crystal, symmetry, method, remark, result
AgTaO3 (silver tantalate), R-3c, DFT (LDA), -, "conventional cell volume (hexagonal axes, 30 atoms) 349.0 Å³; volume per atom 11.63 Å³"
calcium zinc silicide (Ca3Zn2Si4), C2/m, DFT-r2SCAN, -, conventional cell volume 376.3 Å³; number of formula units Z 2; volume per atom 20.90 Å³
4H diamond (carbon), -, AM05, -, conventional cell volume 44.91 Å³; number of atoms in the cell 8
F2 O3 Sc1 Ta1, Pba2, PBE0, -, conventional cell volume (Z = 4) 366.5 Å³
BePo (beryllium polonide), P63mc, r2SCAN+rVV10, -, conventional cell volume 99.88 Å³; number of atoms in the cell 4; volume per atom 24.97 Å³
Ir-Fe-Zn compound IrFeZn6, Pmm2, r2SCAN+rVV10, not the ground state, conventional cell volume (8 atoms) 106.4 Å³
Hf2Ni3Si4, Cmce, DFT-PBEsol, -, conventional cell volume (Z = 4) 473.6 Å³
SrYInBr6, P-31c, r2SCAN+rVV10, -, conventional cell volume (18 atoms) 663.3 Å³
Br1 I3 K2 Pt1, Amm2, DFT-r2SCAN, -, conventional cell volume (Z = 2) 561.9 Å³
AgMgZn, Cmcm, DFT-PBEsol, -, conventional cell volume 418.1 Å³; number of atoms in the cell 24
Al3 As1 P1 Sb1, P3m1, DFT-r2SCAN, -, conventional cell volume (Z = 1) 144.7 Å³; volume per atom 24.11 Å³
C13H6F4O4Te, P212121, r2SCAN+D3(BJ), -, conventional cell volume (Z = 4) 1272 Å³
cerium ruthenium silicide (CeRu2Si2), I4/mmm, revPBE, -, conventional cell volume (10 atoms) 173.3 Å³; volume per atom 17.33 Å³
Sc4CoRu3, I4/mmm, DFT-r2SCAN, -, conventional cell volume 258.7 Å³; number of formula units Z 2
ordered Mg0.6Zn0.4Te, I-4m2, DFT (LDA), -, conventional cell volume (20 atoms) 613.5 Å³
GaB3N4, Imm2, PET-MAD-S 1.6+D3(BJ) (machine-learned potential), -, conventional cell volume (16 atoms) 173.5 Å³
Pb6S5Se, P-3m1, DFT (LDA), -, conventional cell volume 298.7 Å³; number of atoms in the cell 12
YAlO3 (yttrium orthoaluminate), R-3c, revPBE, -, conventional cell volume (hexagonal axes) 317.7 Å³; number of atoms in the cell 30
Pd4Ga, Cmmm, TM, -, conventional cell volume (10 atoms) 156.4 Å³
nickel rhodium platinum silicide (Ni2RhPtSi2), P4mm, DFT-r2SCAN, -, conventional cell volume 73.92 Å³; number of atoms in the cell 6
C1 Se2 Ta2, P3m1, vdW-DF-cx, -, conventional cell volume (5 atoms) 84.30 Å³
chromium gallium carbide (Cr3GaC), Cmcm, DFT-PBEsol, -, conventional cell volume 217.1 Å³; number of formula units Z 4; volume per atom 10.86 Å³
Be1 Cd1 Hg1 S4 Zn1, Cm, DFT-r2SCAN, -, conventional cell volume 1010 Å³; number of atoms in the cell 48
magnesium gold nitride (Mg2AuN), R3m, DFT-PBEsol, -, conventional cell volume (hexagonal axes) 170.2 Å³; number of atoms in the cell 12